With r2SCAN, we obtain for K7GdO5 (space group P1) (remark: the magnetic order is undecided) a net magnetic moment of 0.5 μB/atom.